Calculated properties

Q: What does r2SCAN give for LiNb3O8 in Cm?
A: The S_vib at 50 K is 16 J/(mol K), the S_vib at 100 K is 58 J/(mol K), the S_vib at 200 K is 152 J/(mol K), the S_vib at 298 K is 234 J/(mol K), the S_vib at 600 K is 410 J/(mol K) and the S_vib at 1000 K is 556 J/(mol K).